DFT-LDA gives rhombohedral Bi₂Se₃ (R-3m, No. 166) a net magnetic moment of 0.00 μB/formula unit.

GGA-PBEsol predicts that tetragonal Mn₇Ir (I4/mmm, No. 139) (remark: doubtful; another spin order may be lower) has a net magnetic moment of 0.78 μB/formula unit.

r²SCAN+U gives triclinic CdNi₈Co₃(PO₄)₈ (P1, No. 1) (remark: the magnetic order is undecided) a net magnetic moment of 7.00 μB/formula unit.

LDA+U gives rhombohedral La₂TiInO₆ (R-3, No. 148) (remark: another spin order may be lower) a magnetic moment of 1.0 μB per formula unit.

r²SCAN+rVV10 gives rhombohedral Nb₃SbS₆ (R3m, No. 160) (remark: the magnetic order is undecided) a total magnetic moment per formula unit of 0.1 μB.

HSE06 hybrid DFT predicts that PbBeGeO4 (I-4) has a total spin moment of 0.00 μB/formula unit.

r²SCAN+U gives rhombohedral BaAgFeIrO₆ (R3, No. 146) a total spin moment per formula unit of 0.00 μB.

r²SCAN+rVV10 predicts that tetragonal Fr₂MgSnTe₄ (I-42m, No. 121) has a magnetic moment of 0.00 μB per formula unit.

r²SCAN+D3(BJ) gives VSn3SSe7 (P3m1) (remark: another spin order may be lower) a magnetic moment of 1.01 μB/formula unit.

r²SCAN+rVV10 gives Na8PdBi7Sb2 (Cmmm) a total spin moment per formula unit of 0.00 μB.

PBE0 predicts that rhombohedral MgZn₇Hf₈F₄₈ (R-3, No. 148) has a magnetic moment per formula unit of 0.00 μB.

r²SCAN+U predicts that tetragonal Pb₂CrOsO₆ (P4/mmm, No. 123) has a magnetic moment per formula unit of 0.00 μB.

r2SCAN meta-GGA gives orthorhombic Fe₃Sn (Pmmn, No. 59) a total spin moment per formula unit of 8.05 μB.

r2SCAN meta-GGA predicts that La2NF (R-3m) has a net magnetic moment of 0.00 μB per formula unit.

r2SCAN meta-GGA gives monoclinic TlAg₂SrF₈ (P2/m, No. 10) a total spin moment of 1.00 μB/formula unit.

r²SCAN+rVV10 predicts that Cs2AgSbTe4 (Fddd) has a magnetic moment per formula unit of 0.00 μB.

r²SCAN+rVV10 gives tetragonal NaNi₂P₂ (P4/mmm, No. 123) a magnetic moment of 0.47 μB/formula unit.

r²SCAN+rVV10 predicts that monoclinic TiTa₄S₁₀ (C2/m, No. 12) has a magnetic moment of 0.00 μB/formula unit.

r2SCAN meta-GGA gives trigonal Ti₂CoRu₂Si (P-3m1, No. 164) a magnetic moment per formula unit of 1.00 μB.

GGA-PBE gives orthorhombic CsLuSI₂ (Pnma, No. 62) a magnetic moment of 0.00 μB/formula unit.

r2SCAN meta-GGA predicts that orthorhombic HgFeF₅ (Immm, No. 71) has a net moment m per formula unit of 0.00 μ_B.

DFT-LDA gives tetragonal FeCo₂AlC (P4/mmm, No. 123) (remark: other calculations of this phase find no net moment) a magnetic moment per formula unit of 0.71 μB.

r²SCAN+rVV10 gives Ag2CdSnTe3S (P1) a total magnetic moment per formula unit of 0.00 μB.

r2SCAN meta-GGA gives cubic KTiHf₂O₆ (Fm-3m, No. 225) (remark: another spin order may be lower) a net magnetic moment of 0.98 μB/formula unit.